Simulation summary

DFT-r2SCAN predicts that HfNb3Ti2 in #2 has a Nb–Nb nearest-neighbor distance of 2.70 Å, a closest Ti–Nb contact distance of 2.75 Å and a closest Hf–Nb contact distance of 2.90 Å.
DFT-r2SCAN predicts that CaMgInSn in Pmmm has a closest Ca–Sn contact distance of 3.24 Å and a closest Mg–In contact distance of 3.24 Å.
DFT-r2SCAN gives Mg5Ga5Al2 in C2/m a closest Ga–Al contact distance of 2.59 Å, a Ga–Ga nearest-neighbor distance of 2.77 Å, a closest Mg–Ga contact distance of 2.85 Å and a closest Mg–Al contact distance of 2.93 Å.
DFT-r2SCAN predicts that La2ZrPt3Si4 in P-4m2 has a closest Pt–Si contact distance of 2.44 Å, a closest Zr–Si contact distance of 2.67 Å and a closest La–Si contact distance of 3.25 Å.
DFT-r2SCAN gives Ba8EuB6N12 in Pm-3m a closest B–N contact distance of 1.34 Å, a closest Eu–N contact distance of 2.62 Å and a closest Ba–N contact distance of 2.78 Å.
DFT-r2SCAN gives ScZn4 in #139 a Zn–Zn nearest-neighbor distance of 2.36 Å and a closest Sc–Zn contact distance of 2.95 Å.
DFT-r2SCAN predicts that Al6F21NaRb2 in #5 has a closest Al–F contact distance of 1.74 Å, a closest Na–F contact distance of 2.27 Å and a closest Rb–F contact distance of 2.85 Å.
DFT-r2SCAN predicts that Ir2LaScZr in #119 has an Ir–Ir nearest-neighbor distance of 2.63 Å, a closest Sc–Ir contact distance of 2.70 Å, a closest Zr–Ir contact distance of 2.70 Å and a closest La–Ir contact distance of 3.39 Å.
r2SCAN+rVV10 predicts that Cd2Sn2Sb3As in C2 has a closest Sn–As contact distance of 2.64 Å, a closest Cd–As contact distance of 2.65 Å and a closest Cd–Sb contact distance of 2.80 Å.
r2SCAN+U predicts that F9NiPb2Rb3 in #164 has a closest Ni–F contact distance of 2.01 Å, a closest Pb–F contact distance of 2.37 Å and a closest Rb–F contact distance of 3.19 Å.
r2SCAN+rVV10 gives BF3S2 in #15 a closest B–F contact distance of 1.31 Å and a S–S nearest-neighbor distance of 1.97 Å.
r2SCAN+rVV10 gives Br9CaCs3Ge2 in #164 a closest Ge–Br contact distance of 2.75 Å, a closest Ca–Br contact distance of 2.83 Å and a closest Cs–Br contact distance of 3.93 Å.
r2SCAN+rVV10 predicts that BaNa3Sb3Sr2 in #38 has a closest Na–Sb contact distance of 3.12 Å, a closest Sr–Sb contact distance of 3.44 Å and a closest Ba–Sb contact distance of 3.54 Å.
DFT-r2SCAN gives B4F2Nd4O11 in #15 a closest B–O contact distance of 1.36 Å, a closest Nd–O contact distance of 2.37 Å and a closest Nd–F contact distance of 2.49 Å.
DFT-r2SCAN predicts that CaGaO5Sb in #15 has a closest Ga–O contact distance of 1.83 Å, a closest Sb–O contact distance of 1.96 Å and a closest Ca–O contact distance of 2.32 Å.
DFT-r2SCAN predicts that Ca2NiPtSn4 in #38 has a closest Ni–Sn contact distance of 2.68 Å, a closest Pt–Sn contact distance of 2.75 Å, a closest Ca–Ni contact distance of 3.03 Å and a closest Ca–Pt contact distance of 3.06 Å.